First-principles data

compound & space group & method & remark & result \\
\hline
triclinic barium molybdenum silver phosphide (BaMoAgP3) & P-1 & r²SCAN & - & ΔEf -0.64 eV per atom \\
amorphous ZrAlHfOx (Zr:Al:Hf = 48:31:21) & - & r2SCAN+rVV10 & a learned potential made the glass & mass density (ρ) 5.75 g/cm3 \\
P63/mcm Ti5Si3(10-10) on Fd-3m YIr2(110) & - & r2SCAN+rVV10 & - & separation work 5.78 J m-2; shortest nearest-neighbor distance across the interface 2.31 Å; junction contact potential -0.80 eV \\
Ba2TeSe5 & Cm & r2SCAN+rVV10 & - & shear modulus 20.5 GPa; E 51.0 GPa; transverse contraction ratio 0.25; calculated density 5.37 g/cm3; bulk modulus −V(∂P/∂V) 32.5 GPa; universal anisotropy factor AU 0.93 \\